formula & space group & system & functional & remark & result & experiment \\
\hline
(01-12) BiInSe₂ surface & R3m, No. 160 & half a plane of In termination above Se, from the bulk band edges & r2SCAN+rVV10 & - & surface ionization energy 4.35 eV & - \\
KSO2Cl & P21 & - & r2SCAN+SOC & - & r2SCAN gap with the coupling 3.45 eV & - \\
TiGeTe6 & C2/m & I on Te's site, site 4i at 0.35 0 0.98, in the growth that favours it most & r2SCAN+rVV10 with HSE06 band edges & - & formation energy with Fermi level in mid gap 1.00 eV & - \\
V₆FeRu & Pm-3, No. 200 & - & r2SCAN & - & log moment slope with log volume 3.85; hydrostatic bulk modulus 208 GPa & - \\
P6₃/mmc Nb₂AlC(0001) contact to Pmc2₁ AlGaN₂(100) [wurtzite (11-20)] & - & - & r2SCAN+rVV10 with HSE06 band edges & this method failed a lab check: a barrier's change between two metals on one substrate & electron barrier 1.58 eV; hole barrier 2.81 eV & - \\
AgAl₅Te₈ & P-42m, No. 111 & p-type conduction & HSE06+SOC & - & Seebeck coefficient at 300 K (doping 1e+18 per cm³) 620 μV/K; Seebeck coefficient at 300 K (doping 1e+19 per cm³) 422 μV/K; Seebeck coefficient at 300 K (doping 1e+20 per cm³) 227 μV/K; Seebeck coefficient at 300 K (doping 1e+21 per cm³) 66 μV/K & - \\
rhombohedral Sb & R-3m & - & r2SCAN+rVV10 & - & isotropic shear modulus 28.9 GPa; isotropic Young's modulus 69.9 GPa; isotropic Poisson's ratio 0.210; elastic constant C11 104 GPa; elastic constant C12 25.8 GPa; elastic constant C13 23.2 GPa & shear modulus = 20 GPa (trigonal), Young's modulus = 78 GPa (rhombohedral), Poisson's ratio = 0.33 (293 K), C11 = 101.3 GPa (single crystal, 295 K), C12 = 30.9 GPa (single crystal, 298 K), C13 = 27.6 GPa (α-As type) \\
Cu₇GaAl₄ & P-1, No. 2 & - & r2SCAN & - & electrons per atom (filled shells, Cu 3d) 9.7; band centre from the Fermi level (filled shells, Cu 3d) -3.86 eV; electrons per atom (filled shells, Ga 4s) 1.2; band centre from the Fermi level (filled shells, Ga 4s) -7.46 eV; electrons per atom (filled shells, Ga 4p) 2.8; band centre from the Fermi level (filled shells, Ga 4p) -4.29 eV & - \\